DFT results

Compound; Symmetry; Case; Method; Remark; Result
NpS4Cl4; C2/m; -; r2SCAN+rVV10; -; "energy above the convex hull 62 meV per atom; cohesive energy 3.65 eV per atom; D(E_F) 0.19 per eV per atom; Sommerfeld constant without mass enhancement 4.05 mJ/(mol K²); density 3.42 g/cm³; formation energy per atom including spin-orbit coupling -1.148 eV per atom"
Co₂Hf₂Sc; P4/mbm; -; r²SCAN; -; "energy above the convex hull 161 meV per atom; cohesive energy 5.41 eV per atom; D(E_F) 0.93 per eV per atom; Sommerfeld constant without mass enhancement 10.95 mJ/(mol K²); density 10.01 g/cm³; formation energy per atom including spin-orbit coupling -0.178 eV per atom"
amorphous Cu₁₀P₂₀Ta₁₉Zr₅₁ alloy; -; -; r²SCAN; a learned potential made the glass; "total DOS at the Fermi level 0.74 per eV per atom; bare electronic specific heat coefficient 2.0 ×10⁻⁴ k_B/K per atom"
Al₃Ga₂RuSc₃(101̄0) slab; P6̄2m; 5.7 Å film; PBEsol+DMFT; -; Sommerfeld parameter γ 21.690 mJ/(mol K²)